Calculations on Mg on Al's site in Al2Si2O7 in C2/c with r2SCAN with HSE06 band edges (remark: further charges may be stable) yield an unpaired electron count at charge 0 of 1 and an unpaired electron count at charge -1 of 0.00.
Calculations on a P vacancy in Sr3P4 in Fdd2 (Wyck. 16b, frac. coords. 0.09 0.17 0.99) with r2SCAN+rVV10 with HSE06 band edges (remark: further charges may be stable) yield an unpaired electron count at charge +1 of 0.00 and an unpaired electron count at charge 0 of 1.
With r2SCAN with HSE06 band edges, we obtain for a P atom occupying a Si lattice site in titanite (CaTiSiO5) in C2/c (remark: further charges may be stable) an unpaired electron count at charge +1 of 0.00 and an unpaired electron count at charge 0 of 1.
With r2SCAN with HSE06 band edges, we obtain for Li on Ca's site in SrCa3Hf4O12 in Pm (site 1b at 0.98 0.5 0.91) an unpaired electron count at charge +2 of 1, an unpaired electron count at charge +1 of 0.00, an unpaired electron count at charge 0 of 1 and an unpaired electron count at charge -1 of 0.00.
Calculations on a Mo interstitial in ordered W0.5Mo0.5S2 in P-6m2 with r2SCAN+rVV10 with HSE06 band edges (remark: further charges may be stable) yield an unpaired electron count at charge +3 of 3, an unpaired electron count at charge +1 of 1 and an unpaired electron count at charge -1 of 3.
With r2SCAN with HSE06 band edges, we obtain for a Sr atom occupying a Si lattice site in α-Si3N4 (direct coordinates 0.08 0.51 0, Wyckoff symbol 6c) an unpaired electron count at charge +3 of 1, an unpaired electron count at charge +2 of 0.00, an unpaired electron count at charge -1 of 1 and an unpaired electron count at charge -2 of 0.00.
With r2SCAN with HSE06 band edges, we obtain for a vanadium atom occupying a Ta lattice site in orthorhombic LaTaO4 (remark: The perfect crystal gains by a distortion that a defect or a carrier set off in the larger supercell, so it is probably unstable at 0 K, and these numbers are for the undistorted form) an unpaired electron count at charge +4 of 0.00, an unpaired electron count at charge +3 of 1, an unpaired electron count at charge +2 of 0.00, an unpaired electron count at charge 0 of 0.00, an unpaired electron count at charge -1 of 1 and an unpaired electron count at charge -2 of 2.
Calculations on Mg on the W site in double perovskite Ca2MgWO6 with r2SCAN with HSE06 band edges (remark: further charges may be stable) yield an unpaired electron count at charge -2 of 2, an unpaired electron count at charge -3 of 1 and an unpaired electron count at charge -4 of 0.00.
Calculations on In vacancy in In2Ge2O7 in Fd-3m with r2SCAN with HSE06 band edges yield an unpaired electron count at charge +3 of 0.00, an unpaired electron count at charge +2 of 1, an unpaired electron count at charge +1 of 0.00, an unpaired electron count at charge -2 of 1 and an unpaired electron count at charge -3 of 0.00.
Calculations on a Li atom occupying a Sr lattice site in SrZr(PO4)2 in P-1 with r2SCAN with HSE06 band edges (remark: further charges may be stable) yield an unpaired electron count at charge 0 of 1 and an unpaired electron count at charge -1 of 0.00.
Calculations on a N atom occupying an O lattice site in novgorodovaite (Ca2(C2O4)Cl2·2H2O) (8j site at (0.11, 0.32, 0.99)) with r2SCAN with HSE06 band edges yield an unpaired electron count at charge +1 of 0.00, an unpaired electron count at charge 0 of 1 and an unpaired electron count at charge -1 of 0.00.
With r2SCAN+rVV10 with HSE06 band edges, we obtain for a Mo atom occupying a vanadium lattice site in AgVO3·H2O in Pnma an unpaired electron count at charge +1 of 0.00 and an unpaired electron count at charge 0 of 1.
Calculations on interstitial H in LiTlNd2Mo4O16 in C2/c with r2SCAN with HSE06 band edges yield an unpaired electron count at charge +1 of 0.00 and an unpaired electron count at charge 0 of 1.
With r2SCAN with HSE06 band edges, we obtain for a N atom occupying an O lattice site in Sr6YAl(BO3)6 in R-3 (18f site at (0.03, 0.87, 0.15)) an unpaired electron count at charge +1 of 0.00, an unpaired electron count at charge 0 of 1 and an unpaired electron count at charge -1 of 0.00.
With r2SCAN+rVV10 with HSE06 band edges, we obtain for a Th vacancy in ThNI in P4/nmm an unpaired electron count at charge +2 of 0.00, an unpaired electron count at charge +1 of 1 and an unpaired electron count at charge -4 of 0.00.
With r2SCAN with HSE06 band edges, we obtain for a La atom occupying a Ba lattice site in BaAu2O4 in I4_1/a (remark: further charges may be stable) an unpaired electron count at charge +1 of 0.00 and an unpaired electron count at charge 0 of 1.
With r2SCAN+rVV10 with HSE06 band edges, we obtain for a H vacancy in PrErH2Cl4 in P-6m2 (1f site at (2/3, 1/3, 0.5)) (remark: further charges may be stable) an unpaired electron count at charge +1 of 0.00, an unpaired electron count at charge 0 of 1 and an unpaired electron count at charge -1 of 0.00.
Calculations on a C atom occupying an O lattice site in orthorhombic Al2Mo3O12 (8d site (0.02, 0.18, 0.42)) with r2SCAN with HSE06 band edges (remark: further charges may be stable) yield an unpaired electron count at charge +4 of 0.00, an unpaired electron count at charge +3 of 1, an unpaired electron count at charge +2 of 0.00, an unpaired electron count at charge +1 of 1, an unpaired electron count at charge -1 of 1 and an unpaired electron count at charge -2 of 0.00.
With r2SCAN with HSE06 band edges, we obtain for O on P's site in β-ZnP2 in P21/c (site 4e at 0.08 0.74 0.89) an unpaired electron count at charge +1 of 0.00, an unpaired electron count at charge 0 of 1 and an unpaired electron count at charge -1 of 0.00.
With r2SCAN with HSE06 band edges, we obtain for a vanadium atom occupying a Pd lattice site in Na2PdO2 in Immm an unpaired electron count at charge +1 of 0.00 and an unpaired electron count at charge 0 of 1.
Calculations on Li on Ca's site in CaPbF6 in Fm-3m with r2SCAN with HSE06 band edges (remark: further charges may be stable) yield an unpaired electron count at charge 0 of 1 and an unpaired electron count at charge -1 of 0.00.
With r2SCAN with HSE06 band edges, we obtain for a Mo atom occupying an As lattice site in cristobalite-type BAsO4 an unpaired electron count at charge +1 of 0.00, an unpaired electron count at charge 0 of 1, an unpaired electron count at charge -1 of 0.00 and an unpaired electron count at charge -2 of 1.
With r2SCAN+rVV10 with HSE06 band edges, we obtain for a Zr atom occupying a Bi lattice site in bismuthinite (Bi2S3) (direct coordinates 0.01 0.25 0.17, Wyckoff symbol 4c) (remark: further charges may be stable) an unpaired electron count at charge +2 of 1, an unpaired electron count at charge +1 of 0.00 and an unpaired electron count at charge -1 of 0.00.
Calculations on Ni on La's site in LaSeF in P63/mmc with r2SCAN with HSE06 band edges yield an unpaired electron count at charge 0 of 1, an unpaired electron count at charge -1 of 2 and an unpaired electron count at charge -2 of 1.